Computed values

compound  space group  system  functional  remark  result
ZnSn2O5  Cmcm  Sn on Zn's site  DD-RSH-CAM  further charges may be stable  ε(2+/1+) − E_v 4.20 eV; E_c − ε(2+/1+) 0.09 eV; ε(1+/0) − E_v 4.27 eV; E_c − ε(1+/0) 0.02 eV
Al5As3S3  Pmm2  S(i)  r2SCAN with HSE06 band edges  further charges may be stable  ε(0/2−) − E_v 1.88 eV; E_c − ε(0/2−) 0.42 eV
Mo4O16Rb4Th  C2/c  O(i)  r2SCAN with HSE06 band edges  further charges may be stable  ε(2+/1+) − E_v 0.11 eV; E_c − ε(2+/1+) 5.04 eV; ε(1+/0) − E_v 1.45 eV; E_c − ε(1+/0) 3.69 eV; ε(0/2−) − E_v 2.95 eV; E_c − ε(0/2−) 2.20 eV
Be2MgS3  Cc  V(S), site 4a at 0.36 0.23 0.63  HSE06  further charges may be stable  ε(2+/1+) − E_v 2.25 eV; E_c − ε(2+/1+) 1.87 eV; ε(1+/0) − E_v 2.52 eV; E_c − ε(1+/0) 1.60 eV
monoclinic HfO2  -  (S(O) + Lu(Hf)) complex  PBE0  a level of Lu_Hf–S_O may be missing  ε(3+/1+) − E_v 2.08 eV; ε(1+/1−) − E_v 2.69 eV
mullite-type Al4Bi2O9  -  N(O), site 4g at 0.14 0.07 0  r2SCAN with HSE06 band edges  further charges may be stable  ε(2+/0) − E_v 0.67 eV; E_c − ε(2+/0) 3.42 eV; ε(0/1−) − E_v 1.72 eV; E_c − ε(0/1−) 2.38 eV
Ba3CF7O3Sc  Cmcm  S(F), site 16h at 0.12 0.24 0.5  HSE06  further charges may be stable  ε(0/1−) − E_v 2.74 eV; E_c − ε(0/1−) 4.41 eV
beta-Ga2O3  -  (H(i) + Sn(Ga)) complex  r2SCAN  -  ε(2+/0) − E_v 3.03 eV
S3Sb4Se3  Pmc21  S(i)  HSE06  -  ε(2+/0) − E_v 0.40 eV; E_c − ε(2+/0) 1.09 eV; ε(0/2−) − E_v 1.25 eV; E_c − ε(0/2−) 0.24 eV
Cd2SeTe  I-42d  Te(Cd)  DD-RSH-CAM  -  ε(2+/1+) − E_v 0.43 eV; E_c − ε(2+/1+) 1.46 eV; ε(1+/0) − E_v 0.82 eV; E_c − ε(1+/0) 1.06 eV; ε(0/1−) − E_v 1.79 eV; E_c − ε(0/1−) 0.10 eV
Ag2HgSe4Sn  Pmn21  F(Se), site 4b at 0.26 0.16 0.37  HSE06  -  ε(1+/0) − E_v 0.48 eV; E_c − ε(1+/0) 0.00 eV
BaBi2O4  C2/m  Sn on Bi's site, site 4i at 0.43 0 0.74  HSE06  -  ε(1+/1−) − E_v 2.21 eV; E_c − ε(1+/1−) 1.51 eV